Calculated properties

Y2MgAu3Ga4 (P-4m2) was studied in r2SCAN, where its energy above the convex hull equals 50 meV per atom, its E_coh per atom equals 3.81 eV/atom, its density of states at the Fermi level equals 0.43 per eV per atom, its γ_bare equals 10.1 mJ/(mol K²), its theoretical density equals 9.06 g/cm^3 and its ΔEf with SOC equals -0.679 eV/atom.
Within r2SCAN, AgCuGaF6 (C2/c) is found to have a heat capacity at 50 K and constant volume of 50.4 J/(mol K), a heat capacity at 100 K and constant volume of 102.6 J/(mol K), a heat capacity at 200 K and constant volume of 164.7 J/(mol K), a heat capacity at 298 K and constant volume of 191.7 J/(mol K), a heat capacity at 600 K and constant volume of 215.1 J/(mol K) and a heat capacity at 1000 K and constant volume of 221.4 J/(mol K).